First-principles data

| formula | symmetry | method | largest atomic moment [μB] | magnetisation [T] | size of the spin polarisation at Fermi level [%] | lead of parallel spins over the best other order [meV per magnetic atom] |
|---|---|---|---|---|---|---|
| orthorhombic Co5Al3 | Cmmm | DFT-r2SCAN | 2.22 | 0.76 | 83 | 58 |
| orthorhombic Fe3Ni | Cmmm | DFT-r2SCAN | 2.86 | 2.24 | 63 | 42 |